Simulation summary

Task: estimate the r2SCAN+U result for KMn₂O₉HP₂ [P2₁/m].
Answer: energy above hull 0.0 meV/atom and density 3.24 g/cm³

Task: estimate the r2SCAN+rVV10 result for C₁₈H₂₀N₈O₂Pd [P1̄].
Answer: energy above hull 208 meV/atom, cohesive energy 4.87 eV/atom and density 1.76 g/cm³

Q: What does r2SCAN+rVV10 give for Bi₂Mg₄RbAs [P4/mmm]?
A: The energy above hull is 19 meV/atom, the cohesive energy is 2.60 eV/atom, the density is 4.76 g/cm³ and the formation energy with spin-orbit coupling is -0.556 eV/atom.

Task: estimate the r2SCAN+U result for PuMoF6 [C2/m].
Answer: energy above hull 95 meV/atom and density 6.77 g/cm³

Task: estimate the r2SCAN+U+rVV10 result for Tl6Fe3Br14 [P1].
Answer: energy above hull 24 meV/atom, density 5.57 g/cm³ and formation energy with spin-orbit coupling -0.793 eV/atom

Task: estimate the r²SCAN result for CeLaLi₂O₂Se₂ [P4mm].
Answer: energy above hull 0.0 meV/atom, cohesive energy 5.39 eV/atom and density 5.34 g/cm³

Task: estimate the r2SCAN+rVV10 result for C₄H₅IN₄O₂ [P1̄].
Answer: energy above hull 515 meV/atom, cohesive energy 4.29 eV/atom, density 2.43 g/cm³ and formation energy with spin-orbit coupling 0.016 eV/atom

Q: What does r2SCAN+rVV10 give for C₁₂H₁₆Cl₃Cu₃N₄ [P1̄]?
A: The energy above hull is 209 meV/atom, the cohesive energy is 4.52 eV/atom and the density is 2.13 g/cm³.

Q: What does r²SCAN give for Ag2SiS3 [Cmc21]?
A: The energy above hull is 12 meV/atom, the cohesive energy is 3.67 eV/atom and the density is 4.42 g/cm³.
As measured, Ag2SiS3 (monoclinic, P21/c) has a density of 4.3988 g/cm³ (calculated from X-ray cell).

Q: What does r2SCAN+U give for Ti₂Cr₂O₇ [C2/m]?
A: The energy above hull is 152 meV/atom and the density is 3.89 g/cm³.

Task: estimate the r²SCAN result for PuNaKF₆ [P3̄1c].
Answer: energy above hull 95 meV/atom, cohesive energy 4.65 eV/atom, density 4.18 g/cm³ and formation energy with spin-orbit coupling -3.506 eV/atom

Task: estimate the r2SCAN+U+rVV10 result for FeKCs₂Cl₆ [Fm3̄m].
Answer: energy above hull 4 meV/atom and density 3.17 g/cm³

Task: estimate the r²SCAN result for BaHg(SeO4)2 [R-3].
Answer: energy above hull 27 meV/atom, cohesive energy 3.73 eV/atom, density 5.77 g/cm³ and formation energy with spin-orbit coupling -1.203 eV/atom

Q: What does r2SCAN+U give for MoLiNaF₆ [C2/c]?
A: The energy above hull is 14 meV/atom and the density is 3.46 g/cm³.

Q: What does r²SCAN give for Ra2AgF6 [Cmce]?
A: The energy above hull is 0.0 meV/atom, the cohesive energy is 4.41 eV/atom, the density is 7.17 g/cm³ and the formation energy with spin-orbit coupling is -3.174 eV/atom.

Q: What does r2SCAN+rVV10 give for Sn₂CaRb₃Br₉ [P3̄m1]?
A: The energy above hull is 72 meV/atom, the cohesive energy is 3.22 eV/atom, the density is 3.68 g/cm³ and the formation energy with spin-orbit coupling is -1.552 eV/atom.

Q: What does r2SCAN+rVV10 give for UH₂I₂Cl₂ [C2/m]?
A: The energy above hull is 40 meV/atom, the cohesive energy is 3.44 eV/atom, the density is 4.43 g/cm³ and the formation energy with spin-orbit coupling is -1.123 eV/atom.

Q: What does r²SCAN give for orthorhombic perovskite scandium orthoaluminate?
A: The energy above hull is 15 meV/atom, the cohesive energy is 6.80 eV/atom and the density is 4.29 g/cm³.
Measurements on ScAlO3 (Pnma) find a density of 4.28 g/cm³ (perovskite).

Q: What does r2SCAN+rVV10 give for C6H15CdN9O3 [Cc]?
A: The energy above hull is 181 meV/atom, the cohesive energy is 4.23 eV/atom and the density is 2.07 g/cm³.

Task: estimate the r²SCAN result for Ga₂Os [Fddd].
Answer: energy above hull 60 meV/atom, cohesive energy 4.80 eV/atom, density 12.92 g/cm³ and formation energy with spin-orbit coupling -0.177 eV/atom

Q: What does r2SCAN+U give for PuK₂I₄Br₂ [C2/m]?
A: The energy above hull is 64 meV/atom and the density is 4.34 g/cm³.

Q: What does r2SCAN+rVV10 give for C15H13NO3 [P-1]?
A: The energy above hull is 206 meV/atom, the cohesive energy is 5.16 eV/atom and the density is 1.49 g/cm³.

Task: estimate the r²SCAN result for NaRbAs₂O₆ [C2/c].
Answer: energy above hull 44 meV/atom, cohesive energy 4.07 eV/atom and density 3.61 g/cm³

Task: estimate the r2SCAN+U result for Cr₂Mg₂O₇ [P1̄].
Answer: energy above hull 47 meV/atom and density 3.36 g/cm³

Task: estimate the r2SCAN+U result for MoSn₂TlF₈ [P1̄].
Answer: energy above hull 27 meV/atom, density 5.60 g/cm³ and formation energy with spin-orbit coupling -2.428 eV/atom

Task: estimate the r2SCAN+U result for Mg2Mn3O8 [R3m].
Answer: energy above hull 62 meV/atom and density 4.06 g/cm³

Q: What does r²SCAN give for ScRhTe [F-43m]?
A: The energy above hull is 0.0 meV/atom, the cohesive energy is 5.11 eV/atom, the density is 7.40 g/cm³ and the formation energy with spin-orbit coupling is -1.188 eV/atom.

Q: What does r2SCAN+rVV10 give for HfAg₂RbCsTe₄ [P2]?
A: The energy above hull is 2 meV/atom, the cohesive energy is 3.62 eV/atom, the density is 5.88 g/cm³ and the formation energy with spin-orbit coupling is -0.880 eV/atom.

Task: estimate the r2SCAN+U+rVV10 result for Fe₂HgBr₈ [C2/m].
Answer: energy above hull 58 meV/atom, density 4.60 g/cm³ and formation energy with spin-orbit coupling -0.564 eV/atom

Task: estimate the r²SCAN result for CsCm(SeO4)2 [P-3].
Answer: energy above hull 0.0 meV/atom, cohesive energy 4.31 eV/atom, density 4.64 g/cm³, net moment 0.00 μB per formula unit and formation energy with spin-orbit coupling -1.615 eV/atom

Q: What does r²SCAN give for Cu₂GdO₄ [I4₁/a]?
A: The energy above hull is 0.0 meV/atom, the cohesive energy is 5.17 eV/atom and the density is 7.43 g/cm³.

Q: What does r²SCAN give for V₃SbP₆O₂₄ [P1]?
A: The energy above hull is 9 meV/atom, the cohesive energy is 5.41 eV/atom, the density is 3.22 g/cm³ and the formation energy with spin-orbit coupling is -2.321 eV/atom.